Computed values

Q: What does r2SCAN give for CuAlTeS in Cc?
A: The cell volume V (Z = 4) is 359.4 Å³.

Q: What does PET-OMat-S (machine-learned potential) give for tetragonal TiS2 in I-42d, no. 122?
A: The cell volume V (Z = 4) is 329.8 Å³.

Q: What does SevenNet-l3i5 (machine-learned potential) give for ZrTiCoSi2 in I-4m2?
A: The cell volume V is 153.0 Å³ and the number of atoms in the cell is 10.

Task: estimate the r²SCAN+rVV10 result for orthorhombic CsNaLu2Te4 in Cmcm, no. 63.
Answer: cell volume V 1087 Å³ and number of formula units Z 4

Task: estimate the r²SCAN+rVV10 result for RbBa2LuS4 in Cmmm.
Answer: cell volume V 469.3 Å³, number of formula units Z 2 and volume per atom 29.33 Å³

Task: estimate the r2SCAN result for rhombohedral PdTiF6 in R-3, no. 148.
Answer: cell volume V (hexagonal axes) 325.0 Å³ and number of atoms in the cell 24

Task: estimate the PBE result for YScTaNbO8 in P2.
Answer: cell volume V 149.6 Å³ and number of atoms in the cell 12

Q: What does PET-OMAD-S (machine-learned potential) give for orthorhombic HfTiTa2Si2 in Fmm2, no. 42?
A: The cell volume V (24 atoms) is 405.2 Å³ and the volume per atom is 16.88 Å³.

Task: estimate the r2SCAN result for PtCu3 in Pm-3m.
Answer: cell volume V (Z = 1) 50.00 Å³

Q: What does PET-MAD-S 1.6 (machine-learned potential) give for trigonal BaAlGeH in P3m1, no. 156?
A: The cell volume V is 86.06 Å³, the number of formula units Z is 1 and the volume per atom is 21.52 Å³.

Q: What does PET-OMAD-S (machine-learned potential) give for LaPdSi in I41md?
A: The cell volume V is 259.0 Å³, the number of formula units Z is 4 and the volume per atom is 21.59 Å³.

Q: What does PBE+U give for orthoferrite SmFeO3 in Pnma, no. 62?
A: The cell volume V is 239.2 Å³ and the number of atoms in the cell is 20.

Task: estimate the r²SCAN+rVV10 result for tetragonal Rb4US5 in I4/m, no. 87.
Answer: cell volume V 765.4 Å³ and number of formula units Z 2

Q: What does PET-OMat-S (machine-learned potential) give for tetragonal Eu2SeTe in P4/mmm, no. 123?
A: The cell volume V is 128.7 Å³ and the number of formula units Z is 1.

Q: What does GFN1-xTB (tight binding) give for rhombohedral AuCu6 in R-3m, no. 166?
A: The cell volume V (hexagonal axes) is 313.0 Å³ and the number of atoms in the cell is 21.

Q: What does r²SCAN+rVV10 give for monoclinic NbV3O10 in Pm, no. 6?
A: The cell volume V (Z = 1) is 175.4 Å³.

Task: estimate the LDA result for orthorhombic CaCeCuO4 in Aem2, no. 39.
Answer: cell volume V 333.1 Å³, number of formula units Z 4 and volume per atom 11.90 Å³

Task: estimate the PBEsol result for PbSi4C3Ge2 in P3m1.
Answer: cell volume V 149.7 Å³ and number of formula units Z 1

Q: What does PBEsol give for Mo4Al3 in P6/mmm?
A: The cell volume V is 102.7 Å³ and the number of atoms in the cell is 7.

Task: estimate the SG4 result for monoclinic AgMgPS2O2 in C2, no. 5.
Answer: cell volume V (Z = 2) 257.8 Å³

Task: estimate the PBEsol result for hexagonal PtSi in P63mc, no. 186.
Answer: cell volume V (Z = 2) 75.66 Å³

Task: estimate the r²SCAN+rVV10 result for cubic KCaAs in F-43m, no. 216.
Answer: cell volume V 349.8 Å³, number of atoms in the cell 12 and volume per atom 29.15 Å³

Task: estimate the TM result for HfCo4Ga3 in P4/mmm.
Answer: cell volume V 98.44 Å³ and number of formula units Z 1

Q: What does PET-MAD-S 1.6 (machine-learned potential) give for orthorhombic MgZnO2 in Cmmm, no. 65?
A: The cell volume V is 197.1 Å³ and the number of atoms in the cell is 16.

Task: estimate the r2SCAN result for tetragonal Ca2PtH4 in I4/mmm, no. 139.
Answer: cell volume V (Z = 2) 169.3 Å³

Task: estimate the PBEsol result for monoclinic Mg4Ag2Au4InHg in P2/m, no. 10.
Answer: cell volume V 215.2 Å³ and number of formula units Z 1

Q: What does r2SCAN give for triclinic AgCuZnSiTeSe3 in P1, no. 1?
A: The cell volume V is 191.6 Å³ and the number of formula units Z is 1.

Task: estimate the r²SCAN+rVV10 result for orthorhombic LaTaON2 in Ima2, no. 46.
Answer: cell volume V (20 atoms) 263.2 Å³

Task: estimate the r²SCAN+U result for La15Ni9O32 in P1.
Answer: cell volume V (56 atoms) 755.4 Å³

Q: What does r2SCAN give for trigonal Li3TbP2 in P-3m1, no. 164?
A: The cell volume V is 97.08 Å³ and the number of formula units Z is 1.

Q: What does PET-MAD-S 1.6 (machine-learned potential) give for cubic AuGe2 in Fm-3m, no. 225?
A: The cell volume V (Z = 4) is 245.7 Å³.

Task: estimate the SOGGA11 result for In5P2As3 in I-4m2.
Answer: cell volume V 557.8 Å³ and number of formula units Z 2